DFT results

formula & space group & case & theory & result \\
\hline
HfZrPt & #62 & - & r2SCAN meta-GGA & reflectance (450 nm) 43 %; reflectance (550 nm) 48 %; reflectance (633 nm) 50 %; reflectance (650 nm) 49 % \\
chalcopyrite CuGaTe2 & I-42d & - & HSE06 with spin-orbit coupling & excess of the least direct gap over the band gap by HSE06 with spin-orbit coupling 0.00 eV; narrowing of HSE06's band gap by spin-orbit coupling 0.25 eV \\
Mg2SnZn2O5 & #160 & - & r2SCAN meta-GGA & lowest optical phonon at the zone centre (negative if imaginary) 20.19 cm⁻¹ \\
LaYFe2Ge4 & #6 & - & r2SCAN meta-GGA & shear modulus 44.0 GPa; Young's modulus 113 GPa; Poisson ratio 0.29; density 6.82 g/cm³; hydrostatic bulk modulus 88.1 GPa; universal anisotropy index 0.30 \\
SrHN (110) surface & #107 & 15.9 Å thin film & rev-vdW-DF2 & surface electron affinity 1.82 eV \\
Hf2GeN4 & #62 & - & r2SCAN meta-GGA & volume 11.2 Å³/atom \\
CaMnSnO4 & #74 & - & r²SCAN+U & mean Bader charge (Ca) 1.58 e; mean Bader charge (Mn) 1.52 e; mean Bader charge (Sn) 2.51 e; mean Bader charge (O) -1.40 e \\
YAlSe3 & #6 & - & r²SCAN+rVV10 & rms displacement along one axis at 298 K (Y) 0.112 Å; rms displacement along one axis at 298 K (Al) 0.113 Å; rms displacement along one axis at 298 K (Se) 0.117 Å \\